crystal; system; theory; static permittivity; measured
dolomite-type BaB2TiO6; +3% [0001] uniaxial strain; PBEsol; 17.7; unstrained BaB2TiO6 (R-3): static permittivity 11.5 (ceramic, at microwave frequency)